Calculated properties

Task: estimate the r2SCAN result for Pt12Cr3Ta (P4/mmm, No. 123).
Answer: shear modulus 96.2 GPa, Young's modulus (Y) 255 GPa, Poisson's ratio ν 0.33, density ρ 18.5 g/cm³, bulk modulus of elasticity 246 GPa and elastic anisotropy index Aᵁ 0.23

Task: estimate the r2SCAN+rVV10 result for C10H10N4O (Cc, No. 9).
Answer: shear modulus 4.1 GPa, Young's modulus (Y) 11.2 GPa, Poisson's ratio ν 0.37, density ρ 1.44 g/cm³, bulk modulus of elasticity 14.0 GPa and elastic anisotropy index Aᵁ 2.8

Q: What does r2SCAN give for ZnIr4Ca2Si3 (P-4m2, No. 115)?
A: The shear modulus is 58.7 GPa, the Young's modulus (Y) is 157 GPa, the Poisson's ratio ν is 0.34, the density ρ is 9.83 g/cm³, the bulk modulus of elasticity is 162 GPa and the elastic anisotropy index Aᵁ is 0.16.

Task: estimate the r2SCAN result for RbClO2 (Cmcm, No. 63).
Answer: shear modulus 8.5 GPa, Young's modulus (Y) 22.5 GPa, Poisson's ratio ν 0.32, density ρ 3.17 g/cm³, bulk modulus of elasticity 19.1 GPa and elastic anisotropy index Aᵁ 0.78

Q: What does r2SCAN+rVV10 give for GaPtCa2 (R3m, No. 160)?
A: The shear modulus is 12.6 GPa, the Young's modulus (Y) is 33.6 GPa, the Poisson's ratio ν is 0.33, the density ρ is 5.02 g/cm³, the bulk modulus of elasticity is 23.4 GPa and the elastic anisotropy index Aᵁ is 2.7.

Task: estimate the r2SCAN result for La3Te4 (I-43d, No. 220).
Answer: shear modulus 22 GPa and Young's modulus (Y) 58 GPa

Task: estimate the r2SCAN result for Hf5S8 (R-3m, No. 166).
Answer: shear modulus 53.4 GPa, Young's modulus (Y) 132 GPa, Poisson's ratio ν 0.23, density ρ 7.20 g/cm³, bulk modulus of elasticity 81.8 GPa and elastic anisotropy index Aᵁ 0.53

Task: estimate the r2SCAN result for ZnIr2Ni8 (C2/m, No. 12).
Answer: shear modulus 102 GPa, Young's modulus (Y) 266 GPa, Poisson's ratio ν 0.30, density ρ 12.1 g/cm³, bulk modulus of elasticity 225 GPa and elastic anisotropy index Aᵁ 0.85

Task: estimate the r2SCAN+rVV10 result for Zr3CdSe3S4 (R-3, No. 148).
Answer: shear modulus 16 GPa and Young's modulus (Y) 43 GPa

Q: What does r2SCAN+rVV10 give for alpha-titanium nitride iodide (Pmmn, No. 59)?
A: The shear modulus is 33.1 GPa, the Young's modulus (Y) is 80.9 GPa, the Poisson's ratio ν is 0.22, the density ρ is 5.02 g/cm³, the bulk modulus of elasticity is 33.3 GPa and the elastic anisotropy index Aᵁ is 5.3.

Task: estimate the r2SCAN result for Al4RhEuSi2 (P4/mmm, No. 123).
Answer: shear modulus 55.8 GPa, Young's modulus (Y) 141 GPa, Poisson's ratio ν 0.26, density ρ 4.86 g/cm³, bulk modulus of elasticity 99.1 GPa and elastic anisotropy index Aᵁ 0.13

Q: What does r2SCAN give for FeCr2Se4 (C2/m)?
A: The shear modulus is 40.4 GPa, the Young's modulus (Y) is 100 GPa, the Poisson's ratio ν is 0.24, the density ρ is 5.81 g/cm³, the bulk modulus of elasticity is 64.3 GPa and the elastic anisotropy index Aᵁ is 0.37.
In experiments on it, the density is 5.71 g/cm³ (monoclinic, NiAs-related, X-ray).